DFT results

1. C6 La1 in #191: DFT (PBEsol) density 4.53 g/cm³, states at Fermi level 0.25 per eV per atom
2. BeB4ON4 in R3m: DFT (r2SCAN) density 3.41 g/cm³, energy above competing phases 114 meV/atom, cohesive energy 6.64 eV/atom
3. orthorhombic sodium tantalate in #62: DFT (PBE) density 6.91 g/cm³, energy above competing phases -89 meV/atom, cohesive energy 6.36 eV/atom [expt.: density 7.127 g/cm³ (single crystal)]
4. Au1 Li2 Pd1 in #123: DFT (r2SCAN) density 9.33 g/cm³, energy above competing phases -11 meV/atom, cohesive energy 3.16 eV/atom, states at Fermi level 0.25 per eV per atom
5. AcCuS2 in Pnma: DFT (r2SCAN) density 6.55 g/cm³, energy above competing phases -32 meV/atom, cohesive energy 5.04 eV/atom
6. thallium bismuth sulfide (TlBiS₂) in #15: r²SCAN+rVV10 density 7.23 g/cm³, cohesive energy 3.19 eV/atom
7. AlGeSbTe in P3m1: DFT (r2SCAN) density 4.53 g/cm³, energy above competing phases 49 meV/atom, cohesive energy 3.30 eV/atom
8. Ca1 N2 Ti1 in #166: DFT (r2SCAN) density 4.18 g/cm³, energy above competing phases 35 meV/atom, cohesive energy 5.69 eV/atom
9. c-boron nitride, -3% equibiaxial strain in (110): DFT (PBEsol) density 3.702 g/cm³, mean distance to the nearest neighbour 1.520 Å, shortest distance from B to its first shell of neighbours 1.520 Å, longest distance from B to its first shell of neighbours 1.551 Å, strain normal to the (110) plane 0.788 % [expt.: unstrained BN (cubic, F-43m): density 3.49 g/cm³ (polycrystal, compact pressed at 2440 C, no residual graphitic BN, water immersion)]
10. F6 Sn1 Zr1 in #13: r²SCAN+rVV10 density 5.01 g/cm³, energy above competing phases -6 meV/atom, cohesive energy 5.32 eV/atom [expt.: F6 Sn1 Zr1 (phase not stated): density 4.21 g/cm³ (298 K)]
11. Lu1 Na1 Pb1 in #194: DFT (r2SCAN) density 8.68 g/cm³, cohesive energy 3.03 eV/atom, states at Fermi level 0.20 per eV per atom
12. lithium tungstate (Li₂WO₄) in #227: DFT (PBE) density 5.56 g/cm³, energy above competing phases 10 meV/atom, cohesive energy 5.69 eV/atom
13. Na2 O8 Te1 Ti2 in #12: r²SCAN+rVV10 density 4.01 g/cm³, energy above competing phases 28 meV/atom, cohesive energy 5.30 eV/atom
14. SmRu2SiN in Cmcm: DFT (PBE) density 8.62 g/cm³, energy above competing phases 81 meV/atom, states at Fermi level 0.43 per eV per atom
15. Ca1 Pt1 Si3 in #107: DFT (r2SCAN) density 6.03 g/cm³, energy above competing phases 12 meV/atom, cohesive energy 5.04 eV/atom, states at Fermi level 0.27 per eV per atom
16. Cl4 I1 K3 in #164: DFT (r2SCAN) density 2.28 g/cm³, energy above competing phases 25 meV/atom, cohesive energy 2.85 eV/atom
17. chalcopyrite CuBS₂: DFT (r2SCAN) density 4.09 g/cm³, cohesive energy 4.44 eV/atom
18. Mn1 Ra3 S5 in #176: r²SCAN+rVV10 density 6.11 g/cm³, energy above competing phases 56 meV/atom, cohesive energy 4.44 eV/atom
19. calcium hydrogen difluoride (Ca(HF₂)₂) in #70: DFT (PBE) density 2.52 g/cm³, energy above competing phases -73 meV/atom, cohesive energy 4.20 eV/atom [expt.: Ca(HF2)2 (phase not stated): density 2.613 g/cm³]
20. Cr3 Sb3 Te1 Zn1 in #156: DFT (r2SCAN) density 6.42 g/cm³, cohesive energy 2.89 eV/atom, states at Fermi level 0.30 per eV per atom
21. Ag1 In5 S8 in #216: DFT (r2SCAN) density 4.84 g/cm³, energy above competing phases -13 meV/atom, cohesive energy 3.46 eV/atom [expt.: Ag0.5In2.5S4 (alloy, spinel, Fd-3m): density 4.92 g/cm³ (X-ray density)]
22. La3 O1 Tl1 in #221: r²SCAN+rVV10 density 8.19 g/cm³, energy above competing phases -59 meV/atom, cohesive energy 5.15 eV/atom, states at Fermi level 0.57 per eV per atom
23. chromium arsenate (CrAsO₄) in #65: r²SCAN+U density 5.55 g/cm³, energy above competing phases -43 meV/atom
24. Er1 Rh2 Si1 in #63: DFT (PBE) density 9.47 g/cm³, energy above competing phases 8 meV/atom, states at Fermi level 0.43 per eV per atom
25. LiRuF6 in R-3: r²SCAN+rVV10 density 3.95 g/cm³, energy above competing phases -102 meV/atom, cohesive energy 4.06 eV/atom
26. B20 rhodium silicide in #198: DFT (r2SCAN) density 8.48 g/cm³, energy above competing phases 39 meV/atom, cohesive energy 5.86 eV/atom, states at Fermi level 0.12 per eV per atom [expt.: density 8.513 g/cm³ (cubic)]
27. B4 Os1 V3 in #25: DFT (PBE) density 8.59 g/cm³, energy above competing phases 108 meV/atom, cohesive energy 6.81 eV/atom, states at Fermi level 0.64 per eV per atom
28. Hg2PCl2 in C2/m: DFT (r2SCAN) density 6.94 g/cm³, energy above competing phases -19 meV/atom, cohesive energy 1.97 eV/atom
29. N3 Nb2 in #62: DFT (PBEsol) density 7.72 g/cm³, states at Fermi level 0.26 per eV per atom
30. ScAuGe in P63/mmc: DFT (PBE) density 9.12 g/cm³, energy above competing phases 97 meV/atom, cohesive energy 4.27 eV/atom, states at Fermi level 0.68 per eV per atom
31. As3 Mo3 Rb1 in #176: DFT (r2SCAN) density 5.66 g/cm³, energy above competing phases 126 meV/atom, cohesive energy 4.01 eV/atom, states at Fermi level 0.74 per eV per atom
32. Ba1 Lu2 Se4 in #63: DFT (r2SCAN) density 6.82 g/cm³, energy above competing phases 35 meV/atom, cohesive energy 5.17 eV/atom [expt.: Ba1 Lu2 Se4 (CaFe2O4 type, Pnma): density 6.97 g/cm³ (X-ray)]